crystal & functional & remark & result & expt. \\
\hline
SnWO$_{4}$ (110) with a CaMoO$_{4}$ (101) overlayer & r²SCAN+rVV10 with HSE06 band edges & - & valence offset (film less substrate) -1.05 eV; conduction offset (film less substrate) 1.99 eV & - \\
AlInAs$_{2}$ (001) [zincblende (100)] with a LaCuO$_{2}$ (01-12) overlayer & r²SCAN+rVV10 with HSE06 band edges & - & valence offset (film less substrate) -1.83 eV; conduction offset (film less substrate) 0.59 eV & - \\
P4/nmm SmSF(001) on R-3 CaSnF6(11-20) & r²SCAN+rVV10 with HSE06 band edges & 4f levels left out & valence offset (film less substrate) 3.77 eV; conduction offset (film less substrate) -2.16 eV & - \\
F-43m CdS(110) on Fd-3m Ge(110) & r²SCAN+rVV10 with dielectric-dependent hybrid r²SCAN band edges & - & valence offset (film less substrate) -2.16 eV & the interface of Ge with CdS: valence band offset = 1.75 eV (Ge's edge is the higher, (10-10) face, no intralayer, Ge overlayer on CdS, photoemission) \\
AlInP$_{2}$ (112) [zincblende (110)] with a NdScO$_{3}$ (001) overlayer, coincidence cell 4 & r²SCAN+rVV10 with HSE06 band edges & 4f levels left out & valence offset (film less substrate) -2.24 eV; conduction offset (film less substrate) 1.69 eV & - \\
SrAu$_{2}$O$_{4}$ (112) with an InBr (110) overlayer & r²SCAN+rVV10 with HSE06 band edges & - & valence offset (film less substrate) 1.26 eV; conduction offset (film less substrate) -0.57 eV & - \\
CsAgO (110) with a V$_{2}$O$_{5}$ (001) overlayer & r²SCAN+rVV10 with HSE06 band edges & - & valence offset (film less substrate) -1.75 eV; conduction offset (film less substrate) -1.65 eV & - \\
CaO$_{2}$ (001) with a Se (10-10) overlayer & r²SCAN+rVV10 with HSE06 band edges & - & valence offset (film less substrate) 1.24 eV; conduction offset (film less substrate) -2.29 eV & - \\
LiO (10-10) with a ZnSe (110) overlayer & r²SCAN+rVV10 with HSE06 band edges & - & valence offset (film less substrate) -1.13 eV; conduction offset (film less substrate) -3.16 eV & - \\
F-43m InP(110) on I-42d CuAlTe2(110) & r²SCAN+rVV10 with HSE06 band edges & - & valence offset (film less substrate) -0.41 eV & - \\
HfSe$_{2}$ (0001) with a Bi$_{2}$Se$_{3}$ (0001) overlayer & r²SCAN+rVV10 with HSE06 band edges & - & valence offset (film less substrate) -0.0625 eV; conduction offset (film less substrate) -0.840 eV & - \\
F-43m GaSb(110) on P-4m2 InGaSb2(112) [zincblende (110)], fit 2 & r²SCAN+rVV10 with dielectric-dependent hybrid r²SCAN band edges & not checked against measurements & valence offset (film less substrate) -0.11 eV; conduction offset (film less substrate) 0.41 eV & - \\